Simulation summary

| Formula | Space group | Theory | Result |
|---|---|---|---|
| Fe₄Co₅ | I4/mmm | MACE-MPA-0 (machine-learned potential) | volume of the conventional unit cell (Z = 2) 206.3 Å³ |
| face-centered cubic Co | - | MEAM (force field) | unit cell volume (4 atoms) 44.23 Å³ |